First-principles data

When LiTaO$_{3}$ (Cmcm, No. 63) is calculated with r2SCAN, the density is 7.24 g/cm^3. As measured, LiTaO3 (3m, R3c) has a density of 7.45 g/cm³ (single crystal).
We ran r2SCAN+U+rVV10 on FeZrF$_{7}$ (Cmc2$_{1}$, No. 36) and found that its density is 4.11 g/cm^3 and its E$_{compound}$ − E$_{competing}$ phases is 15 meV atom⁻¹.
When Cd$_{4}$Mg$_{2}$Se$_{3}$STe$_{2}$ (C2, No. 5) is calculated with HSE06, the density is 4.782 g/cm^3, the mean NN distance is 2.621 angstrom, the lattice constant a is 6.207 angstrom, the lattice parameter b is 18.43 angstrom, the lattice parameter c is 6.207 angstrom and the ∠(a, c) of the conventional cell is 90.06 degrees.
We ran r2SCAN on Al$_{2}$GeTe (P$\bar{4}$m2, No. 115) and found that its density is 3.95 g/cm^3, its E$_{compound}$ − E$_{competing}$ phases is 7 meV atom⁻¹ and its cohesion energy is 3.60 eV per atom.
When a-NiTaP (atomic ratio Ni:Ta:P = 85:9:6) is calculated with r2SCAN (remark: a learned potential made the glass), the density is 10.016 g/cm^3 and the formation energy E$_{f}$ is -0.088 eV per atom.
When TiO$_{2}$(H) is calculated with r2SCAN+U, the density is 3.43 g/cm^3 and the E$_{compound}$ − E$_{competing}$ phases is 65 meV atom⁻¹. Measurements on TiO2 (I4/m) find a density of 3.46 g/cm³ (hollandite TiO2(H)).
We ran r2SCAN on Lu$_{3}$BiIn$_{4}$Te$_{6}$Se$_{2}$ (R$\bar{3}$m, No. 166) and found that its density is 6.78 g/cm^3, its E$_{compound}$ − E$_{competing}$ phases is 128 meV atom⁻¹ and its cohesion energy is 3.65 eV per atom.
When Pd8Ga2Te (C2/m) is calculated with r2SCAN, the density is 10.69 g/cm^3, the E$_{compound}$ − E$_{competing}$ phases is 16 meV atom⁻¹, the cohesion energy is 4.15 eV per atom and the electronic density of states at the Fermi level N(E$_{F}$) is 0.43 per eV per atom.
We ran r2SCAN+rVV10 on melt-quenched amorphous Ge$_{2}$As$_{5}$Te$_{3}$ (remark: a learned potential made the glass) and found that its density is 5.18 g/cm^3.
We ran r2SCAN on TaNb3V4O20 (Pm) and found that its density is 3.54 g/cm^3.
We ran r2SCAN+U on Sr$_{16}$Sc$_{7}$CrW$_{8}$O$_{48}$ (P$\bar{1}$, No. 2) and found that its density is 6.47 g/cm^3 and its E$_{compound}$ − E$_{competing}$ phases is 1 meV atom⁻¹.
When InGa4P3As2 (Imm2) is calculated with HSE06, the density is 4.718 g/cm^3, the mean NN distance is 2.399 angstrom, the lattice constant a is 3.983 angstrom, the lattice parameter b is 19.92 angstrom, the lattice parameter c is 5.645 angstrom and the mean distance between the gallium site and the 4 closest atoms is 2.419 angstrom.
We ran r2SCAN on t-ZrO$_{2}$ and found that its density is 6.03 g/cm^3, its E$_{compound}$ − E$_{competing}$ phases is 27 meV atom⁻¹ and its cohesion energy is 7.51 eV per atom. Measurements on ZrO2 (P42/nmc) find a density of 6.1 g/cm³ (tetragonal, high-temperature form). Measurements on ZrO2 (monoclinic, P21/c) find a cohesive energy of 7.63 eV per atom (atomization enthalpy at 298 K, thermochemical cycle).
We ran PBEsol on Ta11Ru4 (P42/mnm) and found that its density is 15.95 g/cm^3, its E$_{compound}$ − E$_{competing}$ phases is 20 meV atom⁻¹ and its electronic density of states at the Fermi level N(E$_{F}$) is 0.60 per eV per atom.
When Y2Ta3Ge4 (P41212) is calculated with r2SCAN, the density is 10.03 g/cm^3, the E$_{compound}$ − E$_{competing}$ phases is -48 meV atom⁻¹, the cohesion energy is 6.00 eV per atom and the electronic density of states at the Fermi level N(E$_{F}$) is 0.31 per eV per atom.
We ran r2SCAN+rVV10 on Ga$_{2}$SnBi (P2$_{1}$/m, No. 11) (remark: elastically unstable) and found that its density is 7.79 g/cm^3.
When MnIrO$_{4}$ (Cmmm, No. 65) is calculated with r2SCAN, the density is 8.56 g/cm^3, the E$_{compound}$ − E$_{competing}$ phases is 35 meV atom⁻¹, the cohesion energy is 5.06 eV per atom and the electronic density of states at the Fermi level N(E$_{F}$) is 0.26 per eV per atom.
When amorphous Co52Fe36B12 is calculated with r2SCAN (remark: a learned potential made the glass), the density is 8.087 g/cm^3, the ⟨CN⟩ is 12.4, the mean bond length is 2.479 angstrom and the formation energy E$_{f}$ is 0.039 eV per atom.
When BaIn$_{2}$Sb$_{4}$ (Pnma, No. 62) is calculated with r2SCAN+rVV10, the density is 6.22 g/cm^3, the E$_{compound}$ − E$_{competing}$ phases is 1 meV atom⁻¹ and the cohesion energy is 3.17 eV per atom. In experiments on it, the density is 6.327 g/cm³ (orthorhombic, calculated from lattice parameters).
When trigonal beryllium platinum selenide BePtSe3 (P3m1, no. 156) is calculated with r2SCAN+rVV10, the density is 7.49 g/cm^3, the cohesion energy is 4.22 eV per atom and the electronic density of states at the Fermi level N(E$_{F}$) is 0.239 per eV per atom.
We ran r2SCAN on Sr$_{7}$MgAl$_{16}$Si$_{16}$O$_{64}$ (P1, No. 1) (no spin) and found that its density is 3.02 g/cm^3 and its cohesion energy is 6.39 eV per atom.
When amorphous Co65Fe23B6Zr6 is calculated with r2SCAN (remark: a learned potential made the glass), the density is 8.23 g/cm^3.
We ran r2SCAN on Ba$_{2}$(AsO$_{4}$)F (Pbcm, No. 57) and found that its density is 5.01 g/cm^3, its E$_{compound}$ − E$_{competing}$ phases is 16 meV atom⁻¹ and its cohesion energy is 5.22 eV per atom.
We ran r2SCAN on ZrAgIn (F$\bar{4}$3m, No. 216) and found that its density is 7.70 g/cm^3 and its cohesion energy is 3.81 eV per atom.
We ran r2SCAN on Sr$_{2}$Hf$_{3}$O$_{8}$ (C2/m, No. 12) and found that its density is 7.069 g/cm^3, its mean NN distance is 2.126 angstrom, its lattice constant a is 11.86 angstrom, its lattice parameter b is 6.516 angstrom, its lattice parameter c is 5.451 angstrom and its ∠(a, c) of the conventional cell is 110.7 degrees.
We ran r2SCAN+rVV10 on Sc5As4Se (I4/m) and found that its density is 4.94 g/cm^3, its E$_{compound}$ − E$_{competing}$ phases is -1 meV atom⁻¹, its cohesion energy is 5.30 eV per atom and its electronic density of states at the Fermi level N(E$_{F}$) is 0.21 per eV per atom.
We ran r2SCAN on Pa$_{2}$Sn$_{4}$O$_{9}$ (P1, No. 1) and found that its density is 7.31 g/cm^3 and its cohesion energy is 5.88 eV per atom.
When Mg2ZnSb2 (P3m1) is calculated with r2SCAN, the density is 4.81 g/cm^3, the E$_{compound}$ − E$_{competing}$ phases is 19 meV atom⁻¹ and the cohesion energy is 2.34 eV per atom.
When amorphous La42Ta31Ge27 oxide is calculated with r2SCAN+rVV10 (remark: a learned potential made the glass), the density is 6.41 g/cm^3.
When Ti2MoTl (P4/mmm) is calculated with r2SCAN, the density is 9.32 g/cm^3, the E$_{compound}$ − E$_{competing}$ phases is -50 meV atom⁻¹, the cohesion energy is 4.41 eV per atom and the electronic density of states at the Fermi level N(E$_{F}$) is 0.42 per eV per atom.
When NiTi$_{2}$V$_{2}$N$_{3}$ (Pmmn, No. 59) is calculated with r2SCAN, the density is 6.16 g/cm^3, the E$_{compound}$ − E$_{competing}$ phases is 92 meV atom⁻¹, the cohesion energy is 6.02 eV per atom and the electronic density of states at the Fermi level N(E$_{F}$) is 0.53 per eV per atom.
When melt-quenched amorphous Si$_{15.2}$Ba$_{11.2}$Pb$_{8.8}$Te$_{4.8}$O$_{60}$ is calculated with r2SCAN+rVV10 (remark: a learned potential made the glass), the density is 5.157 g/cm^3, the Young's modulus (Y) is 40.410 GPa, the mean cation coordination number is 5.110, the mean bond length is 2.292 angstrom and the formation energy E$_{f}$ is -2.539 eV per atom.